Calculated properties

| crystal | space group | system | theory | remark | result |
|---|---|---|---|---|---|
| Ba2RhCu3Sb4 | P-4m2, no. 115 | - | DFT (r2SCAN) | - | antimony 5s occupation number per atom 1.7; centroid of the occupied Sb 5s PDOS (EF = 0) -9.57 eV; antimony 5p occupation number per atom 4.0; centroid of the occupied Sb 5p PDOS (EF = 0) -3.13 eV |
| Ba4N2IBr | R-3m, no. 166 | - | r2SCAN+rVV10 | - | computed minimum direct energy gap 1.24 eV; computed E_gap with SO coupling 1.23 eV |
| Mg2InSbO6 | R3, no. 146 | - | DFT (r2SCAN) | without LO-TO splitting | highest optical phonon frequency at Γ 701 1/cm |
| VFeMo6B8 | Cm | - | DFT (r2SCAN) | doubtful: it includes the strain energy of another functional's geometry | mixing energy relative to VMo3B4 and FeMo3B4 in the Pm structure -0.386 meV per atom |
| LaGaTeO6 | P-31c | (10-12) surface, ending in 2 O over 2 O and GaTe | DFT (r2SCAN) | - | computed Eg(surface) 2.65 eV |
| BaPtIrO6 | P312, no. 149 | - | DFT (r2SCAN) | without LO-TO splitting | highest optical phonon frequency at Γ 682 1/cm |
| TiTa(PO4)3 | R3c, no. 161 | - | DFT (r2SCAN) | - | Ti RMS displacement per axis at 298 K 0.069 Å; Ta RMS displacement per axis at 298 K 0.063 Å; P RMS displacement per axis at 298 K 0.073 Å; O RMS displacement per axis at 298 K 0.120 Å |
| BaCa2Si6 | R-3, no. 148 | - | LAK | doubtful: it includes the strain energy of another functional's geometry | mixing energy relative to BaSi2 and CaSi2 in the P-3m1 structure 19.77 meV per atom |